Computed values

We ran DFT-LDA on Pt1 S4 Zr1 (P-1, triclinic) (remark: doubtful: it includes the strain energy of another functional's geometry) and found that its energy relative to the P2/m order is -42.23 meV/atom.